DFT results

2D heterostructure WS2/Mo0.5W0.5Se2 / r2SCAN+rVV10 / interlayer adhesion energy: 17.64 meV/Å^2 / separation between the two sheets: 3.495 angstrom / interface dipole: 0.019 eV
2D heterostructure WS2/Cu2WS4 / r2SCAN+rVV10 / interlayer adhesion energy: 14.58 meV/Å^2 / separation between the two sheets: 3.288 angstrom / interface dipole: -0.007 eV
WTeSe on HfSe2 / r2SCAN+rVV10 / interlayer adhesion energy: 15.56 meV/Å^2 / separation between the two sheets: 3.48 angstrom / interface dipole: -0.051 eV
2D heterostructure WTe2/MoS2 / r2SCAN+rVV10 / interlayer adhesion energy: 17.7 meV/Å^2 / separation between the two sheets: 3.64 angstrom / interface dipole: -0.116 eV